Computed values

Formula	Space group	Functional	Remark	Result
tetragonal BeGeAs2	I-42d	r2SCAN+SOC	The undoped crystal's own electrons and holes change the coefficient by 10 μV/K or more up to 10¹⁸ per cm³ at 900 K, and the second set's often at heavier doping and lower temperature too. Those values hang on the gap, and on giving electrons and holes the same relaxation time. r2SCAN usually makes a gap too narrow. HSE06 gives these bands a gap of 1.19 eV	S (undoped, 600 K) 52 μV/K; S (undoped, 900 K) 50 μV/K
1L GaTe/Cu(110)	-	r2SCAN+rVV10 with HSE06 band edges	this method failed a lab check: a barrier's change between two contacts, against spectra	electron barrier height 0.411 eV; hole barrier height 1.711 eV
tetragonal Y2AgCu3	P4mm	PET-OMat-S (machine-learned potential)	-	modulus of rigidity (Hill average) 25.91 GPa; isotropic Young's modulus in the Voigt–Reuss–Hill (VRH) scheme 70.19 GPa; C11 102.3 GPa; C12 63.74 GPa; C13 68.76 GPa; C33 121.2 GPa
tetragonal Ba2Nb5O9	P4/mmm	r2SCAN+rVV10	-	magnetic moment per atom 0.0 μ_B/atom